* orthorhombic copper germanium selenide [Imm2]: r2SCAN volume of the conventional unit cell 258.9 Å³, number of atoms in the cell 12
* Ba1 Cu1 Sn1 [P-6m2]: SevenNet-0 (machine-learned potential) volume of the conventional unit cell 92.66 Å³, number of atoms in the cell 3, volume per atom 30.89 Å³
* B3 beryllium monosulfide: r2SCAN cell volume 115.9 Å³, number of atoms in the cell 8
* cubic YSn3: PET-MAD-S 1.6 (machine-learned potential) cell volume 103.8 Å³, number of atoms in the cell 4
* Ge2 Mg1 P4 Zn1 [I-4]: PBEsol cell volume 333.2 Å³, number of formula units Z 2
* K2 N1 O3 Rb1 [I4cm]: r2SCAN unit cell volume 569.5 Å³, number of atoms in the cell 28, volume per atom 20.34 Å³
* Ag1 Mo3 [Cmmm]: PET-OMat-S (machine-learned potential) conventional cell volume 129.7 Å³, number of atoms in the cell 8
* Co1 Mo2 [Fm-3m]: PBE unit-cell volume (12 atoms) 188.0 Å³
* γ''-NbNi3 [I4/mmm]: HSE06 volume of the unit cell 95.49 Å³, number of formula units Z 2, volume per atom 11.94 Å³
* Ga1 In7 S3 Se5 [P3m1]: PBEsol+D3(BJ) unit cell volume (16 atoms) 421.5 Å³
* Al1 Ir1 Mo3 Ti3 [R3]: PET-MAD-S 1.6 (machine-learned potential) unit cell volume (hexagonal axes) 370.3 Å³, number of formula units Z 3, volume per atom 15.43 Å³
* Ag3 Ba2 Li1 S4 [P-4m2]: r²SCAN+rVV10 unit cell volume 218.1 Å³, number of formula units Z 1